Calculated properties

Formula, Space group, Case, Functional, v_t (polycrystal) [km/s], Debye temperature (elastic) [K]
AgHg₂InSeS₃, Cm, -, PET-OMat-S (machine-learned potential), 1.556, 173.6
Gd₂VAsO₈, I4̄m2, superlattice with 1/1 periodicity, DFT-PBEsol, 2.898, 406.6